When Ga₂SiS in #122 (uniaxial strain ε = -1% along [100]) is calculated with r2SCAN-L, the calculated lowest direct bandgap is 1.623 eV. When Pb₄CdS₃Se₂ in #139 (uniaxial strain ε = +1.2% along [001]) is calculated with HSE06, the calculated lowest direct bandgap is 1.082 eV, the strain energy is 0.859 meV atom⁻¹ and the applied uniaxial stress (σ > 0 for tension) is 0.787 GPa. When SnZn₄Se₅ in #44 (+1% biaxial strain in (001), no Poisson relaxation) is calculated with DD-RSH-CAM, the calculated lowest direct bandgap is 1.994 eV. We ran HSE06 on AuLiCuPSe4 in I-4 (+1% uniaxial strain along [001]) and found that its calculated lowest direct bandgap is 1.497 eV, its strain energy is 0.217 meV atom⁻¹ and its applied uniaxial stress (σ > 0 for tension) is 0.316 GPa. We ran B3LYP+SOC on PtHgF6 in R-3 and found that its calculated lowest direct bandgap is 3.950 eV. When LaBN2 in R-3m (-2.25% biaxial strain in the (10-10) plane) is calculated with MS2, the calculated lowest direct bandgap is 3.416 eV. When Cs₂Mg₂KTlTe₄ in #8 (strained +3% in shear between [100] and [010]) is calculated with revPBE0, the calculated lowest direct bandgap is 3.360 eV. We ran LDA on C₂₆H₈F₄N₄S₂ in #14 (under an applied pressure of 1.5 GPa) and found that its calculated lowest direct bandgap is 0.272 eV. When a 2D form of CdPSe₂S in #12 (1 layer thick) is calculated with TM, the calculated lowest direct bandgap is 2.256 eV. When C₆H₄BrNO in #14 (under an applied pressure of 4 GPa) is calculated with SCAN0, the calculated lowest direct bandgap is 4.792 eV. We ran OFR2 on ZnMg₄Se₂Te₃ in #12 and found that its calculated lowest direct bandgap is 1.120 eV. We ran HSE06@PBE on NaYCl₂Br₂ in #160 and found that its calculated lowest direct bandgap is 5.259 eV. We ran CAM-B3LYP on IF₅ in #36 and found that its calculated lowest direct bandgap is 9.727 eV. When Cs₂Se in #225 (lattice fixed to that of Cs₂S) is calculated with r2SCAN+D3(BJ), the calculated lowest direct bandgap is 2.793 eV. We ran r2SCAN on RbMgSb in #129 (under an applied pressure of 0.5 GPa) and found that its calculated lowest direct bandgap is 1.573 eV. We ran r2SCANh on Sb₄Ta₂O₁₁ in #2 (+3% biaxial strain in (001), no Poisson relaxation) and found that its calculated lowest direct bandgap is 3.800 eV. When B₂AsSb in #115 is calculated with GW (G0W0@HSE06), the calculated lowest direct bandgap is 1.593 eV. We ran B1WC on CdHfO₃ in #148 (lattice fixed to that of CaHfO₃) and found that its calculated lowest direct bandgap is 4.376 eV. We ran HSE06 on a Sr₂Nb₂O₇(110) slab in #12 (thickness t = 16.9 Å) and found that its calculated lowest direct bandgap is 5.583 eV. Experiment gives bulk Sr2Nb2O7 (layered perovskite, Cmc21) a band gap of 3.9 eV. We ran HSE06 on BaCa₄Te₃Se₂ in #8 (under biaxial strain of +1.2% in the (010) plane) and found that its calculated lowest direct bandgap is 2.764 eV, its harmonic average of the effective mass of holes over crystal directions is 0.388 m_0, its strain energy is 2.220 meV atom⁻¹ and its ⟨σ∥⟩ (tension positive) is 0.912 GPa. When K₂AgSbO₄ in #82 (under biaxial strain of +1% in the (001) plane) is calculated with LDA, the calculated lowest direct bandgap is 0.658 eV. We ran HSE06 on MgGa₂SnN₄ in #25 (uniaxial strain ε = -3.6% along [010]) and found that its calculated lowest direct bandgap is 1.815 eV, its strain energy is 12.08 meV atom⁻¹ and its applied uniaxial stress (σ > 0 for tension) is -8.661 GPa. When a 2D form of Sc₂Se₃ is calculated with HSE06+D3, the calculated lowest direct bandgap is 3.017 eV. When C₆H₁₂Se₂ in #2 (under an applied pressure of 0.5 GPa) is calculated with HSE06+D3, the calculated lowest direct bandgap is 2.873 eV.